{"compound": "tetragonal Pb2HfSnO6", "space_group": "P4/mmm, tetragonal", "method": "DFT (PBE)", "unit cell volume [Å³]": 141.8, "number of formula units Z": 1, "volume per atom [Å³]": 14.18}
{"compound": "hexagonal TaMoCN", "space_group": "P-6, hexagonal", "method": "DFT (PBEsol)", "unit cell volume (12 atoms) [Å³]": 133.3}
{"compound": "WPtMo2S8", "space_group": "P-6m2", "method": "rVV10", "unit-cell volume (Z = 1) [Å³]": 227.1, "volume per atom [Å³]": 18.93}
{"compound": "MnCoGa2", "space_group": "Fm-3m", "method": "DFT (PBE)", "remark": "doubtful", "cell volume V (Z = 4) [Å³]": 209.9, "volume per atom [Å³]": 13.12}
{"compound": "Hf3SnSe2S6", "space_group": "C2/m", "method": "r²SCAN+D3(BJ)", "cell volume V (Z = 2) [Å³]": 564.6}
{"compound": "Sb4SSe2Te3", "space_group": "Cm", "method": "PBE+D3(BJ)", "cell volume [Å³]": 567.4, "number of formula units Z": 2}
{"compound": "InAlPAs", "space_group": "P3m1", "method": "DFT (PBEsol)", "cell volume V [Å³]": 289.0, "number of formula units Z": 3}
{"compound": "tetragonal Sc2IrO6", "space_group": "P42/mnm, tetragonal", "method": "DFT (PBEsol)", "cell volume (Z = 2) [Å³]": 207.5, "volume per atom [Å³]": 11.53}
{"compound": "MgHg4S4Se", "space_group": "Imm2", "method": "PET-MAD-S 1.6 (machine-learned potential)", "unit cell volume (20 atoms) [Å³]": 521.8}
{"compound": "HfZrFe2", "space_group": "P4/mmm", "method": "DFT (r2SCAN)", "cell volume V [Å³]": 63.04, "number of atoms in the cell": 4}
{"compound": "trigonal TaNb3Si2C6", "space_group": "P3m1, trigonal", "method": "DFT (PBE)", "cell volume [Å³]": 156.0, "number of atoms in the cell": 12}
{"compound": "tetragonal Bi2OSe2", "space_group": "P4/nmm, tetragonal", "method": "r²SCAN+rVV10", "volume of the unit cell [Å³]": 239.3, "number of atoms in the cell": 10, "volume per atom [Å³]": 23.93}
{"compound": "cubic IrCuAl", "space_group": "F-43m, cubic", "method": "DFT (LDA)", "volume of the unit cell [Å³]": 174.0, "number of formula units Z": 4}
{"compound": "B2PN", "space_group": "Pmc21", "method": "DFT (PBEsol)", "unit cell volume [Å³]": 68.62, "number of atoms in the cell": 8}
{"compound": "Fe6HgSi4", "space_group": "R-3m", "method": "DFT (PBE)", "conventional cell volume (hexagonal axes, 33 atoms) [Å³]": 415.1}
{"compound": "orthorhombic Rb2VRh3As4", "space_group": "Cmme, orthorhombic", "method": "DFT (PBEsol)", "unit cell volume [Å³]": 891.2, "number of formula units Z": 4}